First-principles data

When 1T-PtTe2 is calculated with PET-OMAD-S (machine-learned potential), the elastic modulus C44 is 20.36 GPa, the isotropic Poisson ratio (VRH) is 0.333, the longitudinal acoustic velocity (polycrystalline average) is 3.047 km/s, the polycrystalline shear wave velocity is 1.526 km/s and the θ_D from elastic constants is 175.6 K.
When Si2P4O3F2 (space group P-1) is calculated with r2SCAN+rVV10, the ρ_calc is 2.35 g/cm^3, the energy above the convex hull of competing phases is 28 meV atom⁻¹ and the cohesion energy is 5.10 eV atom⁻¹.
We ran r2SCAN+rVV10 on CuZnPS4 (space group I-4) and found that its mean atomic volume is 19.5 Å³ per atom.
We ran PBE on hcp La (space group P6_3/mmc) (P = 8 GPa) and found that its mean Fermi velocity ⟨v_F⟩ is 4.047 10⁵ m/s.
When LiCu2TaSe4 (space group P-42m) is calculated with HSE06, the mean atomic volume is 25.9 Å³ per atom.
When Bi2O2S (space group P-3m1) is calculated with revPBE+D3(BJ), the calculated largest eigenvalue gap in the neighborhood of the Fermi level is 1.771 eV and the calculated energy separation between the highest filled and lowest empty states is 1.771 eV.
When CsCl-type LuCu is calculated with isotropic Eliashberg theory in PBEsol, the isotropic Eliashberg T_c is 0.0 K.
We ran HSE06 on AlRhO3 (aluminum rhodium oxide) (space group R3m) and found that its calculated direct gap E_g^dir is 3.89 eV.
We ran PBEsol on KCu2Se2 (potassium copper selenide) (space group I4/mmm) and found that its bulk elastic modulus is 38 GPa.
When CsPdInF6 (cesium palladium indium fluoride) (space group F-43m) is calculated with r2SCAN, the largest atom-resolved magnetic moment is 1.45 Bohr magnetons, the magnetization is 0.00 T and the FM stabilisation energy against the most favourable competing order is -25 meV per magnetic atom.
When TlCrGeS4 (space group P2/m) is calculated with r2SCAN, the mean atomic volume is 23.2 Å³ per atom.
We ran PBEsol, fully quasi-harmonic on the Gd-Sc-Ir compound GdScIr4 (space group F-43m) and found that its average linear CTE at 300 K from full quasi-harmonic PBEsol calculations is 8.1 ×10⁻⁶ K⁻¹.